[PBEsol] Ga7NP3Sb3 (R3m, rhombohedral), lattice parameters set to Ga7NP3As3 values: density of states within about 0.4 eV of the Fermi level = 0.149 states/eV per atom
[optB88-vdW] AuPSe2 (Pm): density of states within about 0.4 eV of the Fermi level = 0.190 states/eV per atom
[GFN1-xTB (tight binding)] Ti4CO5 (P-1, triclinic): density of states within about 0.4 eV of the Fermi level = 1.386 states/eV per atom
[TM] Fe5Co3 (Im-3m): density of states within about 0.4 eV of the Fermi level = 0.493 states/eV per atom, spin polarisation near the Fermi level = -29.55 %, largest spin moment on one atom = 2.699 μB
[rVV10] Sn4Te4SSe3 (Cm, monoclinic): density of states within about 0.4 eV of the Fermi level = 0.544 states/eV per atom
[HSE06] L21 GaCo2V, Ir_Co center, doped with 25% iridium: density of states within about 0.4 eV of the Fermi level = 0.236 states/eV per atom, spin polarisation near the Fermi level = 37.44 %, net spin moment of the cell = 4.14 μB, largest spin moment on one atom = 1.720 μB
[WC] V-Pt-Zn compound VPt12Zn3 (P4/mmm, tetragonal), Ni_Pt center (site 2 of 5), doped with 8.33% nickel: density of states within about 0.4 eV of the Fermi level = 0.859 states/eV per atom
[AM05] Au-Ag-In compound Au2Ag8In (C2/m, monoclinic): density of states within about 0.4 eV of the Fermi level = 0.266 states/eV per atom